{"compound": "ordered SrPd2Sn1.5Ge0.5", "space_group": "P-4m2", "method": "r²SCAN", "DOS(E_F) (with SOC) [per eV per atom]": 0.49}
{"compound": "CrTe2", "space_group": "P63mc", "method": "r²SCAN+rVV10", "DOS(E_F) (with SOC) [per eV per atom]": 0.45}
{"compound": "SnScAgTe3", "space_group": "Cmcm", "method": "r²SCAN+rVV10", "DOS(E_F) (with SOC) [per eV per atom]": 0.008}
{"compound": "ScPdPtCu", "space_group": "F-43m", "method": "r²SCAN", "DOS(E_F) (with SOC) [per eV per atom]": 0.46}
{"compound": "Zn4Pt5W", "space_group": "P4/mmm", "method": "r²SCAN", "DOS(E_F) (with SOC) [per eV per atom]": 0.28, "atomization energy per atom with SOC [eV atom⁻¹]": 4.43}
{"compound": "bismuth tetroxide", "space_group": "I4_1/amd", "method": "r²SCAN", "DOS(E_F) (with SOC) [per eV per atom]": 0.22}
{"compound": "CrMo3Ta4", "space_group": "P4/mmm", "method": "r²SCAN", "DOS(E_F) (with SOC) [per eV per atom]": 0.69}
{"compound": "Cu2Pt3Pd2", "space_group": "C2/m", "method": "r²SCAN", "DOS(E_F) (with SOC) [per eV per atom]": 0.96}
{"compound": "Pd5Te", "space_group": "C2/m", "method": "r²SCAN", "DOS(E_F) (with SOC) [per eV per atom]": 0.53}
{"compound": "Ta5VFe4", "space_group": "P4/mmm", "method": "r²SCAN", "DOS(E_F) (with SOC) [per eV per atom]": 0.71, "atomization energy per atom with SOC [eV atom⁻¹]": 6.12}
{"compound": "Ir3RhV2", "space_group": "Cmmm", "method": "r²SCAN", "DOS(E_F) (with SOC) [per eV per atom]": 0.66, "atomization energy per atom with SOC [eV atom⁻¹]": 6.13}
{"compound": "Au3Li4F12", "space_group": "Im-3", "method": "r²SCAN", "DOS(E_F) (with SOC) [per eV per atom]": 0.78}
{"compound": "Fe6HfP4", "space_group": "P-6m2", "method": "r²SCAN", "DOS(E_F) (with SOC) [per eV per atom]": 0.19, "atomization energy per atom with SOC [eV atom⁻¹]": 4.80}
{"compound": "SnPt15Mn4", "space_group": "P4/mmm", "method": "r²SCAN", "DOS(E_F) (with SOC) [per eV per atom]": 0.71}
{"compound": "RhPt6Cu5", "space_group": "Immm", "method": "r²SCAN", "DOS(E_F) (with SOC) [per eV per atom]": 0.92, "atomization energy per atom with SOC [eV atom⁻¹]": 4.75}